DFT results

With r2SCAN+U, we obtain for a statistically disordered mixed crystal of (VxCr1−x)2WO6 (x = 0.25) [P42/mnm, tetragonal] an average magnitude of the local Cr spin moment (atomic spheres) of 2.41 μB and an average magnitude of the local V spin moment (atomic spheres) of 1.49 μB.
Calculations on a random alloy of Cr0.5Nb1.5GaC [P63/mmc] with DFT (r2SCAN) yield an average magnitude of the local Cr spin moment (atomic spheres) of 1.97 μB.
Calculations on a statistically disordered mixed crystal of CaVxZr1−xO3 (x = 0.875) [Pnma, orthorhombic] with r2SCAN+U yield an average magnitude of the local V spin moment (atomic spheres) of 0.76 μB.
Calculations on a statistically disordered mixed crystal of MoxTa1−xSe2 (x = 0.5) [P63/mmc, hexagonal] with r2SCAN+rVV10 yield an average magnitude of the local Mo spin moment (atomic spheres) of 0.13 μB.
Calculations on a statistically disordered mixed crystal of CaVRhO4 [P21/c, monoclinic] with r2SCAN+U yield an average magnitude of the local V spin moment (atomic spheres) of 1.49 μB.
Calculations on a random alloy of GdTi0.25Ga0.75O3 [Pnma] with r2SCAN+U yield an average magnitude of the local Gd spin moment (atomic spheres) of 6.85 μB and an average magnitude of the local Ti spin moment (atomic spheres) of 0.65 μB.
With DFT (r2SCAN), we obtain for a random alloy of CaFe3CuAl8 [I4/mmm] an average magnitude of the local Fe spin moment (atomic spheres) of 2.07 μB.
With r2SCAN+U, we obtain for a random alloy of Ni0.25Mg0.75O [Fm-3m] an average magnitude of the local Ni spin moment (atomic spheres) of 1.68 μB.
With DFT (r2SCAN), we obtain for a statistically disordered mixed crystal of MnxRh1−xSn2 (x = 0.5) [I4/mcm, tetragonal] an average magnitude of the local Mn spin moment (atomic spheres) of 3.59 μB and an average magnitude of the local Rh spin moment (atomic spheres) of 0.13 μB.